DFT results

SrNb4O6 [P4/mmm], evaluated at temperature T = 300 K by r2SCAN => frequency below which heat is carried (50%) 201 cm-1, frequency below which heat is carried (90%) 562 cm-1
Ba3SeS2 [P-3m1], evaluated at temperature T = 300 K by r2SCAN+rVV10 => frequency below which heat is carried (50%) 46 cm-1, frequency below which heat is carried (90%) 91 cm-1
Ba3Co2RuO9 [Cm], at 300 K by r2SCAN+U => frequency below which heat is carried (50%) 57 cm-1, frequency below which heat is carried (90%) 226 cm-1
InSbS4 [Imma], evaluated at temperature T = 300 K by r2SCAN => frequency below which heat is carried (50%) 37 cm-1, frequency below which heat is carried (90%) 77 cm-1